Electron transport in La3SbO7 (Cmcm) was studied in HSE06 + SOC, where its Seebeck coefficient at 900 K (doping 1e+18 per cm³) equals -574 μV/K, its Seebeck coefficient at 900 K (doping 1e+19 per cm³) equals -377 μV/K, its Seebeck coefficient at 900 K (doping 1e+20 per cm³) equals -190 μV/K and its Seebeck coefficient at 900 K (doping 1e+21 per cm³) equals -55 μV/K. Within HSE06 + SOC, electron transport in AgCu2PS4 (Pmn21) is found to have a Seebeck coefficient at 900 K (doping 1e+18 per cm³) of -660 μV/K, a Seebeck coefficient at 900 K (doping 1e+19 per cm³) of -464 μV/K, a Seebeck coefficient at 900 K (doping 1e+20 per cm³) of -285 μV/K and a Seebeck coefficient at 900 K (doping 1e+21 per cm³) of -136 μV/K. Within r²SCAN + SOC, mobile holes (h⁺) in Na4SnO3 (Cc) is found to have a Seebeck coefficient at 900 K (doping 1e+18 per cm³) of 745 μV/K, a Seebeck coefficient at 900 K (doping 1e+19 per cm³) of 547 μV/K, a Seebeck coefficient at 900 K (doping 1e+20 per cm³) of 349 μV/K and a Seebeck coefficient at 900 K (doping 1e+21 per cm³) of 152 μV/K. Within HSE06 + SOC, electron transport in double perovskite Ba2ZnUO6 (remark: The electrons are so heavy that they may hop rather than move in bands, which the calculation assumes) is found to have a Seebeck coefficient at 900 K (doping 1e+18 per cm³) of -822 μV/K, a Seebeck coefficient at 900 K (doping 1e+19 per cm³) of -629 μV/K, a Seebeck coefficient at 900 K (doping 1e+20 per cm³) of -430 μV/K and a Seebeck coefficient at 900 K (doping 1e+21 per cm³) of -227 μV/K.